First-principles data

A chlorine atom occupying an oxygen lattice site in SrSn(PO4)2 in C2/c (8f (0.05, 0.28, 0.1), growth conditions giving the lowest defect formation energy) was studied in r²SCAN with HSE06 band edges, where its formation energy with Fermi level at valence band top (charge +1) equals -1.98 eV, its formation energy with Fermi level at valence band top (charge 0) equals 2.61 eV and its formation energy with Fermi level at valence band top (charge -1) equals 6.69 eV.
Within DFT (r2SCAN), Sc8NiAu2 in C2/m is found to have a magnetisation of 0.10 T and a spin polarisation at Fermi level of 78 %.